Calculated properties

- AlMo8 (space group I4/mmm): DFT-PBEsol volume of the unit cell (18 atoms) 273.8 Å³
- orthorhombic LaGd₃O₄Br₄ (space group Amm2): r²SCAN+D3 volume of the unit cell 494.4 Å³, number of atoms in the cell 24, volume per atom 20.60 Å³
- orthorhombic Cs₂Rb₂Mg₃CdP₄ (space group Fmm2): DFT-PBEsol volume of the unit cell 1314 Å³, number of atoms in the cell 48
- tetragonal Sr₄Ru₂CoNiSi₄ (space group I4̄2m): r²SCAN-L volume of the unit cell (Z = 2) 575.8 Å³
- hexagonal TaCu (space group P6̄m2): r²SCAN+D3(BJ)-ATM volume of the unit cell 30.16 Å³, number of formula units Z 1
- tetragonal GePbC (space group I4̄m2): DFT-PBEsol volume of the unit cell (Z = 4) 234.0 Å³
- wurtzite SnC (space group P6₃mc): PET-OMAD-S+D3(BJ) (machine-learned potential) volume of the unit cell (Z = 2) 62.39 Å³
- trigonal Cd₂ZnTe₃ (space group P3m1): SevenNet-0 (machine-learned potential) volume of the unit cell 204.3 Å³, number of atoms in the cell 6